Calculated properties

[r²SCAN+U] AgPuRuO6 [C2/c]: calculated least direct gap = 0.24 eV, calculated band gap with spin-orbit coupling = 0.20 eV
[HSE06] HfMgO3 [Cmcm]: calculated least direct gap = 4.59 eV, calculated band gap with spin-orbit coupling = 4.58 eV, calculated least direct gap with spin-orbit coupling = 4.58 eV